{"compound": "Ti₂CSb", "space_group": "#194", "method": "CHGNet 0.3.0 (machine-learned potential)", "lowest zone-centre optic mode frequency (negative when imaginary) [cm^-1]": 46.96}
{"compound": "Mg₃Hf₂TiIr₃Ga₃", "space_group": "#44", "system": "(001)-plane biaxial strain: +3.6%, cell clamped out of plane", "method": "r2SCAN", "lowest zone-centre optic mode frequency (negative when imaginary) [cm^-1]": 52.35}
{"compound": "Ga₂Al₃P₃As₂", "space_group": "#160", "system": "biaxially strained by -0.5% in the (0001) plane", "method": "PBEsol", "lowest zone-centre optic mode frequency (negative when imaginary) [cm^-1]": 48.92, "one-third of the trace of the high-frequency dielectric tensor": 9.865, "static refractive index n(0) averaged over directions": 3.141}
{"compound": "TaVSi₂P₂", "space_group": "#99", "system": "fixed TaVSi₂As₂ cell", "method": "PET-OMat-S (machine-learned potential)", "lowest zone-centre optic mode frequency (negative when imaginary) [cm^-1]": 139.3}
{"compound": "NbTi₂Ru₃", "space_group": "#123", "system": "fixed ZrTi₂Ru₃ cell", "method": "HSE06", "lowest zone-centre optic mode frequency (negative when imaginary) [cm^-1]": 106.4}
{"compound": "Fe2P-type Pd₂Ge", "system": "biaxially strained by +3% in the (0001) plane", "method": "SevenNet-l3i5 (machine-learned potential)", "lowest zone-centre optic mode frequency (negative when imaginary) [cm^-1]": 36.47}
{"compound": "CsKH₂I₄", "space_group": "#97", "method": "vdW-DF-cx", "lowest zone-centre optic mode frequency (negative when imaginary) [cm^-1]": 14.71}
{"compound": "ScMnCo₄", "space_group": "#216", "method": "SevenNet-0 (machine-learned potential)", "lowest zone-centre optic mode frequency (negative when imaginary) [cm^-1]": 107.2}